First-principles data

According to r2SCAN, BiScTeO6 in P-31c (remark: without LO-TO splitting) has a top zone-centre optical mode of 703 1/cm.
According to HSE06, NbV2C2 in R-3m (remark: without LO-TO splitting) has a top zone-centre optical mode of 658 1/cm.
According to HSE06+D3, RhTeI in R3m (remark: without LO-TO splitting) has a top zone-centre optical mode of 235 1/cm.
According to HSE06, ordered In0.75Ga0.25P0.75Sb0.25 in Amm2 (remark: without LO-TO splitting) has a top zone-centre optical mode of 328 1/cm.
According to r2SCAN, Nd2Mn3Sb4S12 in P-1 (remark: without LO-TO splitting) has a top zone-centre optical mode of 338 1/cm.
According to r2SCAN+rVV10, ordered SnSe0.5S0.5 in Pmc21 (remark: without LO-TO splitting) has a top zone-centre optical mode of 272 1/cm.
At the LDA level, Mg2In2S2Se3 in P-3m1 (remark: without LO-TO splitting) shows a top zone-centre optical mode of 390 1/cm.
According to r2SCAN, ErCuS2 in Pnma (remark: without LO-TO splitting) has a top zone-centre optical mode of 370 1/cm.